DFT results

Calculations on Ni3 Pd1 Si4 [Pm] with GGA-PBEsol yield a unit cell volume of 100.2 Å³, a number of atoms in the cell of 8 and a volume per atom of 12.53 Å³.
Calculations on Rh1 Ru1 Si2 Sr1 [I-4m2] with r²SCAN yield a volume of the conventional unit cell (10 atoms) of 181.4 Å³.